Calculated properties

Within PET-OMAD-S (machine-learned potential), hexagonal K₅SeCl₃ (space group P6̄2m, hexagonal) is found to have a volume of the conventional unit cell of 388.9 Å³ and a number of atoms in the cell of 9.

Within SevenNet-l3i5 (machine-learned potential), rhombohedral RuSr₄O₆ (space group R3̄c, rhombohedral) is found to have a unit cell volume (hexagonal axes, 66 atoms) of 1004 Å³.

Within M06-SX, BeAg2Cl4 (space group I-42m) (remark: doubtful: it relaxed to a cell whose proportions differ from the given one's by over 8%) is found to have a unit cell volume (14 atoms) of 349.6 Å³ and a volume per atom of 24.97 Å³.

Within DFT (r2SCAN), Na2MgTiS4 (space group Pc) is found to have a unit cell volume of 402.9 Å³, a number of formula units Z of 2 and a volume per atom of 25.18 Å³.

trigonal InCu₃O₆ (space group P3̄m1, trigonal) was studied in DFT (r2SCAN), where its unit cell volume (Z = 1) equals 115.2 Å³.

orthorhombic CdMgTe₂ (space group Pmc2₁, orthorhombic) was studied in DFT-PBEsol, where its unit cell volume equals 270.3 Å³, its number of formula units Z equals 2 and its volume per atom equals 33.78 Å³.

trigonal In₄Ag₃Ni₅ (space group P3m1, trigonal) was studied in DFT (r2SCAN), where its unit cell volume (Z = 1) equals 185.4 Å³ and its volume per atom equals 15.45 Å³.

Within DFT (r2SCAN), rhombohedral Ru₂RbF₆ (space group R3̄m, rhombohedral) is found to have a volume of the conventional unit cell (hexagonal axes, Z = 6) of 844.6 Å³ and a volume per atom of 15.64 Å³.

Within DFT (r2SCAN), tetragonal Cu₆Pd₂AuPt₃ (space group I4mm, tetragonal) is found to have a cell volume V (Z = 2) of 326.2 Å³.

monoclinic zirconium disulfide (ZrS₂) (space group P2₁/m, monoclinic) was studied in DFT (r2SCAN), where its unit cell volume equals 123.1 Å³ and its number of formula units Z equals 2.

Within MACE-MPA-0 (machine-learned potential), monoclinic GaTlSeTe (space group C2, monoclinic) is found to have a cell volume of 513.5 Å³, a number of formula units Z of 4 and a volume per atom of 32.09 Å³.

hexagonal IrZr₅Sb₃ (space group P6₃/mcm, hexagonal) was studied in DFT (r2SCAN), where its cell volume equals 384.5 Å³ and its number of formula units Z equals 2.